Calculations on Hf2Pd9Au (space group No. 123) with DFT (r2SCAN) (remark: metallic, and in good metals electrons carry most of the heat) yield a bulk/shear modulus ratio of 2.54, a compressional wave velocity of 4.57 km/s, a transverse sound velocity of 2.32 km/s, a mean sound velocity v_m of 2.60 km/s, a characteristic Debye temperature Θ of 309 K and a minimum lattice thermal conductivity κ_min of 0.82 W/mK.

With r²SCAN+U, we obtain for La3MoO7 (space group P212121) an average volume per atom of 15 Å3/atom.